| Formula | Symmetry | Case | Functional | Remark | Result |
|---|---|---|---|---|---|
| NbIr2Cu | - | (100)-cut slab, ~8 Å thick ({110} of the parent tetragonal lattice), outermost Cu replaced by Ag | PBEsol | - | nearest-neighbor distance averaged over all atoms 2.636 Å; thickness d from the bottommost to the topmost atom 6.721 Å; nearest-neighbour separation between a substitutional atom and the host film 2.792 Å |
| Ruddlesden-Popper Ba3Zr2S7 | I4/mmm | electrons as charge carriers | r²SCAN + spin-orbit coupling | The undoped crystal's own electrons and holes change the coefficient by 10 μV/K or more up to 10¹⁸ per cm³ at 900 K, and the second set's often at heavier doping and lower temperature too. Those values hang on the gap, and on giving electrons and holes the same relaxation time. r2SCAN usually makes a gap too narrow. HSE06 gives these bands a gap of 1.24 eV | Seebeck coefficient α for a doping density of 1e+18/cm³ at 900 K -426 μV K⁻¹; Seebeck coefficient α for a doping density of 1e+19/cm³ at 900 K -358 μV K⁻¹; Seebeck coefficient α for a doping density of 1e+20/cm³ at 900 K -171 μV K⁻¹ |
| C16H8O10V2 | I4_122 | - | HSE06 | - | theoretical band gap 3.12 eV |
| PrHg | Pm-3m | - | r2SCAN | - | number of 5d electrons per praseodymium atom in filled states 2.5; mean energy of the filled praseodymium 5d states measured from the Fermi level -1.61 eV; number of 5d electrons per mercury atom in filled states 9.9; mean energy of the filled mercury 5d states measured from the Fermi level -7.61 eV |
| InCdTiCl6 | P312 | - | r2SCAN | without LO-TO splitting | highest phonon wavenumber at q = 0 (without LO–TO splitting) 302 cm⁻¹ |
| Sc4AlN3 | P6_3/mmc | - | r2SCAN | - | average net Bader charge per Sc atom 1.73 e; average net Bader charge per Al atom -1.15 e; average net Bader charge per N atom -1.92 e |
| AgMg2InTe4 | I-42m | v(Te) defect | r²SCAN+rVV10 with HSE06 band edges | - | ZPL for capture of a valence-band hole (initial charge state +1) 1.12 eV; Franck–Condon shift for hole capture at charge +1 0.39 eV; avg. phonon energy (h⁺ capture at q = +1) 13 meV; lower limit of the Huang-Rhys parameter for hole capture at q = +1 31.5; classical hole capture barrier from the configuration coordinate diagram (initial charge +1) 0.33 eV; emission maximum assuming radiative hole capture by a center of charge +1 0.73 eV |
| CaZrP2O8 | P-3m1 | - | r2SCAN | - | electron band mass 0.78 m_e |